Simulation summary

alpha-oxygen (O) / BLYP+D3 / unit cell volume 65.20 Å³ / number of atoms in the cell 4